DFT results

Crystal	Space group	Theory	Result	observed
Cr3Ge5O16	Imm2	r2SCAN+U	calculated density 5.72 g/cm³; signed distance to the hull of all other phases (positive above) 23 meV atom⁻¹; electronic density of states at the Fermi level N(EF) 0.03 per eV per atom	-
ZrAgAu	Cmcm, orthorhombic	r2SCAN+rVV10	calculated density 11.79 g/cm³; signed distance to the hull of all other phases (positive above) 29 meV atom⁻¹; E_coh 4.66 eV per atom; electronic density of states at the Fermi level N(EF) 0.32 per eV per atom	-
Cs₂KHgH₄F	I4/mcm, tetragonal	r2SCAN	calculated density 4.37 g/cm³; signed distance to the hull of all other phases (positive above) 54 meV atom⁻¹; E_coh 2.19 eV per atom	-
Pb₃CuO₃Br₂	C2/m, monoclinic	r2SCAN	calculated density 6.98 g/cm³; signed distance to the hull of all other phases (positive above) 64 meV atom⁻¹; E_coh 3.69 eV per atom	-
Cs₂NiO₃	C2/c, monoclinic	r2SCAN+U	calculated density 5.41 g/cm³	-
thallium monoselenide	R3̄m, rhombohedral	r2SCAN	calculated density 8.41 g/cm³; signed distance to the hull of all other phases (positive above) 41 meV atom⁻¹; E_coh 2.64 eV per atom; electronic density of states at the Fermi level N(EF) 0.18 per eV per atom	TlSe (tetragonal, I4/mcm): density 8.2 g/cm³
Cs₄CaMg₃F₁₂	R3̄m, rhombohedral	r2SCAN	calculated density 4.32 g/cm³; signed distance to the hull of all other phases (positive above) -11 meV atom⁻¹; E_coh 4.60 eV per atom	-
NaAgHfF6	P-6	r2SCAN	calculated density 6.59 g/cm³; E_coh 4.94 eV per atom	-
TaNb₂B₆	R3̄m, rhombohedral	PBEsol	calculated density 8.771 g/cm³; mean NN distance 1.998 angstrom; lattice parameter a 5.355 angstrom; lattice parameter c 9.872 angstrom; mean interatomic distance between tantalum and its 12 nearest neighbouring atoms 2.427 angstrom; mean interatomic distance between niobium and its 12 nearest neighbouring atoms 2.428 angstrom	-
NaCl-type calcium monotelluride	-	r2SCAN+rVV10	calculated density 4.35 g/cm³; E_coh 4.29 eV per atom	density 4.33 g/cm³ (B1), cohesive energy 662 kJ/mol (heats of formation)
Ti₃Co₃BeB₂	P6̄2m, hexagonal	r2SCAN	calculated density 6.16 g/cm³; signed distance to the hull of all other phases (positive above) 28 meV atom⁻¹; E_coh 5.52 eV per atom; electronic density of states at the Fermi level N(EF) 0.37 per eV per atom	-
rubidium hexafluorotantalate(V)	P6₃/mmc, hexagonal	r2SCAN	calculated density 3.02 g/cm³; E_coh 5.24 eV per atom	-
Cu₂NbOCl₄	C2/m, monoclinic	r2SCAN+D4	calculated density 4.03 g/cm³	-
SrIn2Te2Br2	P3m1	r2SCAN+rVV10	calculated density 4.81 g/cm³; signed distance to the hull of all other phases (positive above) 36 meV atom⁻¹; E_coh 3.43 eV per atom	-
Zr₃V₂Sn₃C	P6₃/mcm, hexagonal	r2SCAN	calculated density 7.70 g/cm³; signed distance to the hull of all other phases (positive above) 10 meV atom⁻¹; E_coh 5.45 eV per atom; electronic density of states at the Fermi level N(EF) 0.22 per eV per atom	-
ZnGa2SnAs4	I-4	r2SCAN	calculated density 5.40 g/cm³; signed distance to the hull of all other phases (positive above) 3 meV atom⁻¹; E_coh 3.09 eV per atom	-
Heusler LuPd₂Sn	-	r2SCAN	calculated density 11.32 g/cm³; signed distance to the hull of all other phases (positive above) -40 meV atom⁻¹; electronic density of states at the Fermi level N(EF) 0.40 per eV per atom	-
KBiP₂S₆	Pc, monoclinic	r2SCAN+rVV10	calculated density 3.55 g/cm³; signed distance to the hull of all other phases (positive above) 22 meV atom⁻¹; E_coh 3.52 eV per atom	-
CuGaCl4	P-42c	r2SCAN+rVV10	calculated density 3.23 g/cm³; signed distance to the hull of all other phases (positive above) -36 meV atom⁻¹; E_coh 3.22 eV per atom	-
tetragonal spinel copper(II) chromite	-	r2SCAN+U	calculated density 5.40 g/cm³; signed distance to the hull of all other phases (positive above) 13 meV atom⁻¹	density 5.4 g/cm³ (tetragonal, 298 K)
Rh5AuGa4	P4/mmm	PBEsol	calculated density 11.90 g/cm³; electronic density of states at the Fermi level N(EF) 0.32 per eV per atom	-
chalcopyrite copper gallium ditelluride	-	r2SCAN	calculated density 5.90 g/cm³; signed distance to the hull of all other phases (positive above) -36 meV atom⁻¹; E_coh 3.16 eV per atom	density 5.99 g/cm³ (chalcopyrite), cohesive energy 3.239 eV per atom (heat of atomization)
RaVS₃	P6₃/mmc, hexagonal	r2SCAN	calculated density 5.30 g/cm³; signed distance to the hull of all other phases (positive above) 28 meV atom⁻¹; E_coh 4.61 eV per atom; electronic density of states at the Fermi level N(EF) 0.41 per eV per atom	-
CaAu₂	Imma, orthorhombic	r2SCAN+rVV10	calculated density 10.94 g/cm³; signed distance to the hull of all other phases (positive above) -21 meV atom⁻¹; E_coh 4.00 eV per atom; electronic density of states at the Fermi level N(EF) 0.30 per eV per atom	-
ordered Zr₀.₂Ti₀.₈N	C2/m, monoclinic	r2SCAN	calculated density 5.83 g/cm³; signed distance to the hull of all other phases (positive above) 36 meV atom⁻¹; E_coh 6.74 eV per atom; electronic density of states at the Fermi level N(EF) 0.41 per eV per atom	-
Ir₃Zn	I4/mmm, tetragonal	r2SCAN	calculated density 19.07 g/cm³; E_coh 5.79 eV per atom; electronic density of states at the Fermi level N(EF) 0.496 per eV per atom	-
ZrCr₄P₂	P4₂/mnm, tetragonal	r2SCAN	calculated density 6.32 g/cm³; signed distance to the hull of all other phases (positive above) 51 meV atom⁻¹; E_coh 4.34 eV per atom; electronic density of states at the Fermi level N(EF) 0.08 per eV per atom	-
Mg₆Ga₂Sn	P6̄2m, hexagonal	r2SCAN	calculated density 3.44 g/cm³; E_coh 2.24 eV per atom; electronic density of states at the Fermi level N(EF) 0.35 per eV per atom	-
GaAl₂AsS₃	Pmm2, orthorhombic	r2SCAN+rVV10	calculated density 3.17 g/cm³; signed distance to the hull of all other phases (positive above) 87 meV atom⁻¹; E_coh 4.20 eV per atom	-
2H-tungsten telluride	-	r2SCAN+rVV10	calculated density 9.46 g/cm³; signed distance to the hull of all other phases (positive above) 31 meV atom⁻¹; E_coh 4.55 eV per atom	WTe2 (orthorhombic, Pmn21): density 9.44 g/cm³
K₂MgBr₄	Cmmm, orthorhombic	r2SCAN+rVV10	calculated density 2.78 g/cm³; signed distance to the hull of all other phases (positive above) 52 meV atom⁻¹; E_coh 3.20 eV per atom	-
Cm₃NiPd₂	Pnma, orthorhombic	r2SCAN	calculated density 12.60 g/cm³; signed distance to the hull of all other phases (positive above) 11 meV atom⁻¹; E_coh 4.67 eV per atom; electronic density of states at the Fermi level N(EF) 0.62 per eV per atom	-